Computed values

AM05 gives tetragonal BVO₄ (I4̄) a cell volume V of 183.6 Å³, a number of atoms in the cell of 12 and a volume per atom of 15.30 Å³.